DFT results

formula; symmetry; functional; result
FeGeSi; Cmce; r²SCAN; "unit cell volume 634.6 Å³; number of formula units Z 16"
RuIr2Ga3; Cmmm, #65; r²SCAN; unit cell volume (24 atoms) 327.6 Å³
Sr2Ca3Au2; C2/m, #12; r²SCAN; "unit cell volume 485.8 Å³; number of atoms in the cell 14"
Sn4SiGe5; Imm2, #44; LDA; "unit cell volume 517.0 Å³; number of formula units Z 2"
VAlF5; Immm, #71; r²SCAN; "unit cell volume (14 atoms) 166.2 Å³; volume per atom 11.87 Å³"
Zr4CN3; P3m1, #156; r²SCAN; unit cell volume (8 atoms) 98.64 Å³
ordered Mg0.5Zn0.5; Pmma, #51; r²SCAN; unit cell volume (4 atoms) 69.16 Å³
LaAuCu2; R3m, #160; HSE06; unit cell volume (hexagonal axes, Z = 3) 248.3 Å³
potassium arsenide (K3As); R3m, #160; HSE06; "unit cell volume (hexagonal axes) 1065 Å³; number of atoms in the cell 24"
Ag3Te2; P4mm, #99; optB88-vdW; "unit cell volume (5 atoms) 130.1 Å³; volume per atom 26.01 Å³"
Cs2SnHg2Te4; C2/m, #12; PET-MAD-S 1.6+D3(BJ) (machine-learned potential); "unit cell volume 674.1 Å³; number of formula units Z 2"
B2 FeCo; -; r2SCAN+rVV10; "unit cell volume 22.56 Å³; number of formula units Z 1"
LaAg2SnSe4; P2/m; r2SCAN+rVV10; "unit cell volume 194.6 Å³; number of atoms in the cell 8"
hcp hafnium; -; r²SCAN; "unit cell volume (2 atoms) 44.70 Å³; volume per atom 22.35 Å³"
RuPt2NiSi2; R-3m, #166; LDA; "unit cell volume (hexagonal axes, Z = 3) 257.3 Å³; volume per atom 14.29 Å³"
RuCuP; F-43m; GGA-PBEsol; "unit cell volume 159.7 Å³; number of formula units Z 4"
D022 VNi3; I4/mmm; GGA-PBEsol; "unit cell volume 86.16 Å³; number of formula units Z 2"
Ag2GeS3; Cmc21; r²SCAN; "unit cell volume 536.6 Å³; number of formula units Z 4"
ordered AlSb0.5P0.5; P-4m2, #115; HSE06; "unit cell volume (4 atoms) 98.52 Å³; volume per atom 24.63 Å³"
Fe4Pd2Pt3; Fmm2; MACE-MPA-0 (machine-learned potential); "unit cell volume 514.3 Å³; number of formula units Z 4; volume per atom 14.29 Å³"
ammonia gallane (Ga(NH3)H3); Pmn21, #31; HSE06+D3; "unit cell volume 173.8 Å³; number of formula units Z 2"
Hf2ON2; Cmc21, #36; HSE06; "unit cell volume 402.2 Å³; number of formula units Z 4; volume per atom 20.11 Å³"
Zn2Si; R-3m; r²SCAN; "unit cell volume (hexagonal axes) 290.7 Å³; number of atoms in the cell 18"
In5N4Sb; R3m, #160; r²SCAN; "unit cell volume (hexagonal axes) 574.5 Å³; number of atoms in the cell 30"